{"compound": "Cs₂Li₂TiS₄", "space_group": "C222, No. 21", "method": "r²SCANh", "unit cell volume [Å³]": 496.8, "number of atoms in the cell": 18}
{"compound": "Ag2Al2SSe3", "space_group": "P3m1", "method": "PET-OMAD-S+D3(BJ) (machine-learned potential)", "unit cell volume (8 atoms) [Å³]": 178.4}
{"compound": "Pb₄Te₃Se", "space_group": "Pm3̄m, No. 221", "method": "GFN1-xTB (tight binding)", "unit cell volume [Å³]": 233.6, "number of formula units Z": 1}
{"compound": "Ba₂SrPbTe₃S", "space_group": "Pm, No. 6", "method": "vdW-DF-cx", "unit cell volume [Å³]": 292.7, "number of formula units Z": 1}
{"compound": "Y₂RhSi₂", "space_group": "C2/m, No. 12", "method": "r2SCAN", "unit cell volume (Z = 4) [Å³]": 392.6}
{"compound": "TiSi₃C₄", "space_group": "Amm2, No. 38", "method": "PBEsol", "unit cell volume (Z = 2) [Å³]": 175.4, "volume per atom [Å³]": 10.96}
{"compound": "α-WO₃", "space_group": "P4/nmm, No. 129", "method": "CHGNet 0.3.0 (machine-learned potential)", "unit cell volume [Å³]": 115.8, "number of atoms in the cell": 8}
{"compound": "Li₅Fe₃Si₂O₁₀", "space_group": "P1̄, No. 2", "method": "r²SCAN+U", "unit cell volume [Å³]": 165.8, "number of atoms in the cell": 20, "volume per atom [Å³]": 8.290}
{"compound": "Ti₃C", "space_group": "R3̄, No. 148", "method": "r2SCAN", "unit cell volume (hexagonal axes) [Å³]": 348.5, "number of atoms in the cell": 24}
{"compound": "CuAsSe", "space_group": "Pbcn, No. 60", "method": "r2SCAN", "unit cell volume (Z = 24) [Å³]": 1541}
{"compound": "CuLaO2", "space_group": "R-3m", "method": "SevenNet-0+D3(BJ) (machine-learned potential)", "remark": "doubtful: it relaxed to a cell whose proportions differ from the given one's by over 8%", "unit cell volume (hexagonal axes) [Å³]": 154.2, "number of atoms in the cell": 12}
{"compound": "ScRh₄ZnAl₂", "space_group": "P4/mmm, No. 123", "method": "r2SCAN", "unit cell volume [Å³]": 111.7, "number of atoms in the cell": 8}
{"compound": "calcite CaCO₃", "space_group": "R3̄c, No. 167", "method": "r2SCAN", "unit cell volume (hexagonal axes, Z = 6) [Å³]": 367.8}
{"compound": "K₂WO₄", "space_group": "C2/m, No. 12", "method": "PBEsol", "unit cell volume (Z = 4) [Å³]": 510.5}
{"compound": "SrP₆N₁₂H₄", "space_group": "Fmm2, No. 42", "method": "r²SCAN+rVV10", "unit cell volume [Å³]": 972.4, "number of formula units Z": 4}
{"compound": "NiPS₄", "space_group": "C2/m, No. 12", "method": "rVV10", "unit cell volume (Z = 4) [Å³]": 467.9, "volume per atom [Å³]": 19.49}
{"compound": "TiNbC₂", "space_group": "P4/mmm, No. 123", "method": "r2SCAN", "unit cell volume [Å³]": 42.92, "number of formula units Z": 1}
{"compound": "LiAgIn2Se2S2", "space_group": "C2", "method": "HSE12s", "unit cell volume (16 atoms) [Å³]": 406.5, "volume per atom [Å³]": 25.41}
{"compound": "Cs₂ZnGe₃Te₈", "space_group": "P2₁2₁2₁, No. 19", "method": "HSE06", "unit cell volume [Å³]": 2214, "number of formula units Z": 4}
{"compound": "SrDyAlO₄", "space_group": "I4mm, No. 107", "method": "r2SCAN", "unit cell volume (Z = 2) [Å³]": 164.9}
{"compound": "TiMnH", "space_group": "P4/nmm", "method": "r2SCAN", "unit cell volume [Å³]": 66.72, "number of atoms in the cell": 6}
{"compound": "Sr₃Ga₂As₄", "space_group": "C2/m, No. 12", "method": "PET-OMAD-S (machine-learned potential)", "unit cell volume [Å³]": 460.9, "number of formula units Z": 2}
{"compound": "V₂Ru₃Zn", "space_group": "P4/mmm, No. 123", "method": "rev-vdW-DF2", "unit cell volume (Z = 1) [Å³]": 80.90, "volume per atom [Å³]": 13.48}
{"compound": "AlTi7N8", "space_group": "Fm-3m", "method": "r2SCAN", "unit cell volume (64 atoms) [Å³]": 598.4}
{"compound": "MnWCoNi", "space_group": "Fmmm, No. 69", "method": "LDA", "unit cell volume [Å³]": 360.3, "number of formula units Z": 8}
{"compound": "KNaO", "space_group": "Cmce", "method": "r2SCAN", "unit cell volume (Z = 8) [Å³]": 467.1}
{"compound": "CaPdF4", "space_group": "I4/mcm", "method": "r2SCAN", "unit cell volume (24 atoms) [Å³]": 321.8, "volume per atom [Å³]": 13.41}
{"compound": "K2Ba2TeS4", "space_group": "C2/m", "method": "r2SCAN", "unit cell volume (18 atoms) [Å³]": 572.8}
{"compound": "TlAlPAs", "space_group": "Cc, No. 9", "method": "r2SCAN", "unit cell volume (Z = 4) [Å³]": 398.8}
{"compound": "CuO2", "space_group": "Fd-3m", "method": "PBE", "unit cell volume (48 atoms) [Å³]": 567.0}
{"compound": "Ga₃InP₄", "space_group": "Cm, No. 8", "method": "MACE-MPA-0 (machine-learned potential)", "unit cell volume [Å³]": 358.1, "number of formula units Z": 2, "volume per atom [Å³]": 22.38}
{"compound": "W₄MoGe₃", "space_group": "I4/mcm, No. 140", "method": "optPBE-vdW", "unit cell volume [Å³]": 496.0, "number of formula units Z": 4, "volume per atom [Å³]": 15.50}